Calculated properties

We ran r2SCAN+U on BaSrNiF6 (P-31c) and found that its magnetisation μ0M is 0.15 T. When SrNiPu2N4 (Cmcm) is calculated with DFT (r2SCAN), the magnetisation μ0M is 0.60 T and the spin polarization at EF is 100 %. When NaPu2Cl8 (P-1) is calculated with r2SCAN+U, the magnetisation μ0M is 0.33 T. We ran DFT (r2SCAN) on Ti5PdZn6 (Immm) and found that its magnetisation μ0M is 0.059 T and its spin polarization at EF is 6 %. When La5Ni2Ag (I4/mcm) is calculated with DFT (r2SCAN), the magnetisation μ0M is 0.077 T and the spin polarization at EF is -3 %. When LaCe5N6 (C2/m) is calculated with DFT (r2SCAN), the magnetisation μ0M is 0.19 T and the spin polarization at EF is 70 %. We ran DFT (r2SCAN) on Fe3Ni2 (R-3m) and found that its magnetisation μ0M is 2.03 T and its spin polarization at EF is -73 %. In the lab, Fe0.6Ni0.4 (alloy, L1_0, P4/mmm) shows a saturation magnetisation of 1.847 T (film, partially ordered, alternate monolayer deposition). We ran r2SCAN+U+rVV10 on KTl2VCl6 (R-3) and found that its magnetisation μ0M is 0.083 T. When K2NpO4(O2) (C2/m) is calculated with DFT (r2SCAN), the magnetisation μ0M is 0.068 T. We ran r2SCAN+U on Sr2NiF7 (P21/c) and found that its magnetisation μ0M is 0.087 T. We ran r2SCAN+U on CaAg3Ni4O12 (Im-3) and found that its magnetisation μ0M is 0.18 T and its spin polarization at EF is 100 %. When In3NpCl6 (P21/c) is calculated with r2SCAN+U, the magnetisation μ0M is 0.14 T. When NaFeTc2O8 (C2/m) is calculated with r2SCAN+U, the magnetisation μ0M is 0.20 T and the spin polarization at EF is -100 %. When LaCo2Si (Cmcm) is calculated with DFT (r2SCAN), the magnetisation μ0M is 0.064 T and the spin polarization at EF is -25 %. We ran r2SCAN+U on K3CaPu2O9 (Cm) and found that its magnetisation μ0M is 0.050 T. When Ni8ZnSn2 (Immm) is calculated with DFT (r2SCAN), the magnetisation μ0M is 0.17 T and the spin polarization at EF is -57 %. When PdPt4Cu (P4/mmm) is calculated with DFT (r2SCAN), the magnetisation μ0M is 0.12 T and the spin polarization at EF is -13 %. We ran r2SCAN+U on Sr3Ta2MoO9 (P-3m1) and found that its magnetisation μ0M is 0.12 T and its spin polarization at EF is -100 %. When K2TaF8 (P-1) is calculated with DFT (r2SCAN), the magnetisation μ0M is 0.055 T. We ran DFT (r2SCAN) on Ba2BiRhO6 (Fm-3m) and found that its magnetisation μ0M is 0.15 T and its spin polarization at EF is -92 %. When Ta4NbSe10 (R3m) is calculated with r2SCAN+rVV10, the magnetisation μ0M is 0.14 T and the spin polarization at EF is -46 %. We ran DFT (r2SCAN) on ZrMn6Fe6 (Cm) and found that its magnetisation μ0M is 1.28 T and its spin polarization at EF is -8 %. When CrNi6Pd (P4/mmm) is calculated with DFT (r2SCAN), the magnetisation μ0M is 0.43 T and the spin polarization at EF is -49 %. When AmCl3 (P63/m) is calculated with DFT (r2SCAN), the magnetisation μ0M is 0.69 T.